Compound	Space group	Method	Elastic constant C11 [GPa]	Elastic constant C12 [GPa]	Elastic constant C13 [GPa]	Elastic constant C22 [GPa]	Elastic constant C23 [GPa]	Elastic constant C33 [GPa]
Zr₄Mn₂In₅	P2/m	r²SCAN	152	54.3	57.6	134	60.4	158